Computed values

| Crystal | Symmetry | System | Functional | Vibrational heat capacity at 298 K from PBEsol harmonic phonon calculations [J/(mol K)] |
|---|---|---|---|---|
| LaLuO3 | Pnma | - | PBEsol, harmonic, at constant volume | 105.5 |
| hexagonal BGe3Nb2Zr3 | P6_3/mcm, no. 193 | - | PBEsol, harmonic, at constant volume | 200.7 |
| Zr3Ta5V16 | P-43m | - | PBEsol, harmonic, at constant volume | 559 |
| AlB2-type B2Sc | - | - | PBEsol, harmonic, at constant volume | 47.7 |
| trigonal AlBaLi4 | P-3m1, no. 164 | element: Ba | PBEsol, harmonic, at constant volume | 133.8 |
| CoSb2O6 | P-31m | - | PBEsol, harmonic, at constant volume | 169.2 |
| tetragonal AlKMgP2 | I-4m2, no. 119 | element: K | PBEsol, harmonic, at constant volume | 111.5 |
| cubic AlOs2Si | Fm-3m, no. 225 | - | PBEsol, harmonic, at constant volume | 88.8 |
| tetragonal Au2Be | I4/mmm, no. 139 | element: Au | PBEsol, harmonic, at constant volume | 69.3 |
| hexagonal CdKP | P6_3/mmc, no. 194 | element: K | PBEsol, harmonic, at constant volume | 71.1 |
| hexagonal CsSbZn | P6_3/mmc, no. 194 | element: Cs | PBEsol, harmonic, at constant volume | 73.2 |
| LuO(OH) | Pca21 | - | PBEsol, harmonic, at constant volume | 68.8 |
| rhombohedral BiLaO6Ra2 | R-3, no. 148 | - | PBEsol, harmonic, at constant volume | 217 |
| hexagonal PdSbZr | P6_3mc, no. 186 | element: Sb | PBEsol, harmonic, at constant volume | 72.3 |
| rhombohedral CaMnO2 | R-3m, no. 166 | - | PBEsol, harmonic | 86.0 |
| orthorhombic CsCuLa2Se4 | Cmcm, no. 63 | element: Cu | PBEsol, harmonic, at constant volume | 193.6 |